Computed values

r2SCAN gives Ni13Rh2 [P-1] an occupation n_3d per Ni atom of 8.8, a mean energy of the filled nickel 3d states measured from the Fermi level of -2.35 eV, an occupation n_4d per Rh atom of 8.4 and a mean energy of the filled rhodium 4d states measured from the Fermi level of -3.27 eV. r2SCAN predicts that La4IrGe3 [Pmm2] has a DOS at the Fermi level (SOC included) of 0.77 per eV per atom. r²SCAN+rVV10 gives C9H14Cl2OTi [P21] an E_form of -0.35 eV/atom. r²SCAN+rVV10 predicts that RbAcTe4 [P4/nbm] has a calculated bandgap of 0.79 eV. HSE06 gives Cs3Ir2O6 [R-3] a calculated bandgap of 1.22 eV. r2SCAN gives a (10-14)-oriented surface of ScIn(BO3)2 [R-3] (top layer 2 O, then ScInB2O2, from the bulk band edges) a surface electron affinity χ of 2.73 eV. r2SCAN gives Ca2LaNi [Amm2] a magnitude of the Ni quadrupole coupling constant of 31.0 MHz and a position of the highest-frequency peak in the nickel NQR spectrum of 15.7 MHz. r²SCAN+rVV10 shifted to the HSE06 gap predicts that In2ClF [P21/m] has a long-wavelength limit of the optical refractive index n∞ of 2.75, a high-frequency relative permittivity of 7.59, a refractive index n (λ = 589 nm) of 3.39, an optical anisotropy Δn in the long-wavelength limit of 0.429, a birefringence value (Δn) at λ = 589 nm of 1.244 and a direct optical absorption onset E_onset at 1 μm⁻¹ of 1.40 eV. AM05 gives the (100) surface of Mn3Ni [I4/mmm] (3.5 Å film) a workfunction of 3.37 eV. HSE06 predicts that TlSbSeS [P-1] has a calculated bandgap of 1.23 eV. r²SCAN with HSE06 band edges gives Y vacancy in T-YTaO4 [I41/a] (in the growth that favours it most) (remark: further charges may be stable) a formation energy (charge +3, Fermi level at VBM) of 4.18 eV, a formation energy (charge +2, Fermi level at VBM) of 4.83 eV, a formation energy (charge +1, Fermi level at VBM) of 5.54 eV, a formation energy (charge 0, Fermi level at VBM) of 6.51 eV, a formation energy (charge -1, Fermi level at VBM) of 7.69 eV and a formation energy (charge -2, Fermi level at VBM) of 8.72 eV. r2SCAN gives Y3ZnGa12 [P4/mmm] an unscreened Drude ħω_p of 5.44 eV, a lowest principal unscreened plasma frequency of 3.91 eV, a lowest plasmon excitation energy of 14.10 eV, a Q_LSP (−ε′/ε″) at 633 nm of 0.69, a solar-weighted absorptance of an optically thick sample of 23 % and a VLT (10 nm film) of 11 %. r2SCAN predicts that Mn2HfSe4 [P4122] has an average partial charge on manganese by Bader partitioning of 1.18 e, an average partial charge on hafnium by Bader partitioning of 2.14 e and an average partial charge on selenium by Bader partitioning of -1.12 e. r²SCAN+rVV10 gives C13H21ClO4 [P-1] an elastic constant C45 of -0.9 GPa, an elastic constant C46 of 2.2 GPa and an elastic constant C56 of 1.3 GPa. HSE06+SOC predicts that p-type conduction in Rb2PtH4 [P42/mnm] (remark: The holes are so heavy that they may hop rather than move in bands, which the calculation assumes) has a Seebeck coefficient at 600 K and a carrier concentration of 1e+18 cm⁻³ of 845 μV K⁻¹, a Seebeck coefficient at 600 K and a carrier concentration of 1e+19 cm⁻³ of 646 μV K⁻¹, a Seebeck coefficient at 600 K and a carrier concentration of 1e+20 cm⁻³ of 448 μV K⁻¹ and a Seebeck coefficient at 600 K and a carrier concentration of 1e+21 cm⁻³ of 245 μV K⁻¹. r²SCAN+rVV10 predicts that ordered SrTe0.5Se0.5 [R-3m] (600 K) has a lattice thermal conductivity κL in the a direction of 3.4 W/m-K, a LTC along the b-axis of 3.4 W/m-K and a κL along c of 3.9 W/m-K.